Na_i at the SiO$_{2}$/Si(001) interface (rough interface model), 1.69×10¹⁴ per cm² by HSE (remark: includes band bending; an idealized interface; this method failed its lab check) -> dopant-induced potential step at the SiO$_{2}$/Si interface (positive when SiO$_{2}$ bands rise relative to Si) -1.40 eV
SiO$_{2}$/Si(001):Cl_i, abrupt interface, 1.69×10¹⁴ per cm² by r²SCAN (remark: another sort of site lies lower; a nearly equal site gives another shift; includes band bending; an idealized interface; this method failed its lab check) -> dopant-induced potential step at the SiO$_{2}$/Si interface (positive when SiO$_{2}$ bands rise relative to Si) 0.71 eV